Calculated properties

film of orthorhombic TiGe2 (010) on tetragonal TiH2 (112), fit 3 | r2SCAN+rVV10 | interfacial work of separation 1.62 J/m2 | d_min (film–substrate) 2.34 angstrom | Φ(TiGe2) − Φ(TiH2) 1.34 eV
film of chalcopyrite AgGaTe2 (110) on zircon-type HfSiO4 (110) | r2SCAN+rVV10 | interfacial work of separation 0.39 J/m2 | d_min (film–substrate) 2.00 angstrom | interface dipole 0.05 eV
film of tetragonal AgAlS2 (103) on tetragonal CuInS2 (103) | r2SCAN+rVV10 | interfacial work of separation 1.78 J/m2 | d_min (film–substrate) 2.27 angstrom | interface dipole 0.656 eV
film of tetragonal SrS2 (001) on cubic Th3P4 (100) | r2SCAN+rVV10 | interfacial work of separation 1.91 J/m2 | d_min (film–substrate) 2.71 angstrom | interface dipole 2.46 eV
P-4m2 AlInAs2(100) [zincblende (110)] on C2/m Ga2O3(100), fit 2 | r2SCAN+rVV10 | interfacial work of separation 0.650 J/m2 | d_min (film–substrate) 1.82 angstrom | interface dipole 0.556 eV
film of fcc Rh (110) on orthorhombic Ag3Sn (100) | r2SCAN+rVV10 | interfacial work of separation 3.27 J/m2 | d_min (film–substrate) 2.66 angstrom | Φ(Rh) − Φ(Ag3Sn) 0.04 eV
film of rhombohedral ZnGeO3 (0001) on trigonal MgAl2C2 (0001) | r2SCAN+rVV10 | interfacial work of separation 1.06 J/m2 | d_min (film–substrate) 2.12 angstrom | interface dipole 0.333 eV
Pm-3n Nb3Ge(110) on I-43m Pd16S7(110) | r2SCAN+rVV10 | interfacial work of separation 4.79 J/m2 | d_min (film–substrate) 2.40 angstrom | Φ(Nb3Ge) − Φ(Pd16S7) -1.18 eV
film of cubic LaTe (100) on orthorhombic NiGe (001) | r2SCAN+rVV10 | interfacial work of separation 1.55 J/m2 | d_min (film–substrate) 2.74 angstrom | Φ(LaTe) − Φ(NiGe) -1.83 eV
film of cubic MgAl2O4 (110) on orthorhombic HfGeTe4 (010) | r2SCAN+rVV10 | interfacial work of separation 0.43 J/m2 | d_min (film–substrate) 2.33 angstrom | interface dipole -0.03 eV
film of cubic RuAl (111) on trigonal SnS2 (0001) | r2SCAN+rVV10 (remark: this method failed a lab check: work of separation) | interfacial work of separation 2.27 J/m2
P4/mmm NbRu(101) on F-43m ZrCoBi(110) | r2SCAN+rVV10 (remark: this method failed a lab check: work of separation) | interfacial work of separation 3.66 J/m2
film of antiperovskite K3AuO (110) on rhombohedral Al2O3 (01-12) | r2SCAN+rVV10 | interfacial work of separation 1.21 J/m2 | d_min (film–substrate) 1.79 angstrom | interface dipole -4.92 eV
film of scheelite-type CaZnF4 (001) on orthorhombic GeSe (001) | r2SCAN+rVV10 | interfacial work of separation 0.28 J/m2 | d_min (film–substrate) 2.76 angstrom | interface dipole 0.12 eV
film of cubic MgAg (100) on tetragonal TiAl3 (112) | r2SCAN+rVV10 | interfacial work of separation 2.33 J/m2 | d_min (film–substrate) 2.58 angstrom | Φ(MgAg) − Φ(TiAl3) -0.02 eV
film of bcc W (110) on hexagonal NiAs (10-10) | r2SCAN+rVV10 | interfacial work of separation 3.28 J/m2 | d_min (film–substrate) 2.48 angstrom | Φ(W) − Φ(NiAs) -0.0171 eV